Computed values

With HSE06 hybrid DFT, we obtain for tetragonal Ta₂Cr (P4/nmm) a formation energy from the elements of 0.4 eV/atom.
Calculations on tetragonal SrAg₂AuGa₄ (I4/mmm) with r2SCAN meta-GGA (remark: doubtful: it includes the strain energy of another functional's geometry) yield a formation energy from the elements of -0.3 eV/atom.